With SevenNet-0 (machine-learned potential), we obtain for CuLuO<sub>2</sub> in R-3m a volume of the unit cell (hexagonal axes, 12 atoms) of 174.7 Å³ and a volume per atom of 14.56 Å³.
With SevenNet-l3i5 (machine-learned potential), we obtain for Al<sub>6</sub>Co in I4/mmm a unit-cell volume (Z = 2) of 212.9 Å³.
Calculations on ZnSm<sub>2</sub>Sb<sub>4</sub> in P-4m2 with r²SCAN yield a unit cell volume of 189.8 Å³, a number of formula units Z of 1 and a volume per atom of 27.12 Å³.
With r²SCAN, we obtain for CoAs<sub>2</sub>O<sub>6</sub> in P-31m a volume of the conventional unit cell (9 atoms) of 88.83 Å³ and a volume per atom of 9.870 Å³.
Calculations on Nb<sub>2</sub>AlC in Cm with HSE03 yield a conventional cell volume (Z = 2) of 115.2 Å³.
Calculations on Sc4InN5 in R-3m with GGA-PBE yield a unit cell volume (hexagonal axes) of 353.3 Å³ and a number of formula units Z of 3.
Calculations on Li<sub>4</sub>SO<sub>3</sub>H<sub>4</sub> in Pm with r²SCAN yield a unit cell volume (Z = 1) of 114.4 Å³ and a volume per atom of 9.533 Å³.
With GFN1-xTB (tight binding), we obtain for ZnPb<sub>4</sub>Se<sub>2</sub>Te<sub>3</sub> in I4mm a unit cell volume (Z = 2) of 559.1 Å³.